Simulation summary

We ran DFT (r2SCAN) on K3Ca2PuO6 (space group C2/m) and found that its energy separation to the next valence band of the same spin is 0.00 eV.

When Y6BiO12 (space group R-3) is calculated with DFT (r2SCAN), the energy separation to the next valence band of the same spin is 0.01 eV.